With PBE+D3, we obtain for a two-dimensional (2D) nanosheet of rhombohedral Bi2Te3 (No. 166) (2 ML) a cleavage energy of 0.38 J/m2.
Calculations on tetragonal AlB2N3 (No. 119) ((100) biaxial strain, ε = -0.5%) with LDA yield an energy relative to the unstrained cell of 1.034 meV/atom and a mean in-plane stress, positive in tension of -4.136 GPa.
With the Wannier-Mott model (on r²SCAN's masses and permittivity), we obtain for tetragonal Cu2GaAlTe4 (No. 121) a radius of the exciton by the Wannier-Mott model of 79.1 Å and a binding energy of the exciton by the Wannier-Mott model of 0.009 eV.
With PW91, we obtain for rock-salt InSe (No. 225) a density of states within about 0.2 eV of the Fermi level of 0.484 states/eV per atom and a mean Fermi velocity of 8.637 10⁵ m/s.
Calculations on wurtzite CdSe ((0001) biaxial strain, ε = -2%) with HSE06@PBE yield a computed smallest direct gap of 1.406 eV. When unstrained CdSe (P63mc) is measured, the band gap is 1.8 eV (0 K).
Calculations on tetragonal NiIn2 (No. 140) with MACE-MPA-0 (machine-learned potential) yield a formation energy of -0.14 eV/atom.
Calculations on Cs2KAcI6 (P21/c) with r²SCAN+rVV10 yield a formation energy of -1.78 eV/atom.
With r²SCAN+rVV10, we obtain for Si(CN2)2 (Pn-3m) a magnetic moment of 0.00 μB/atom.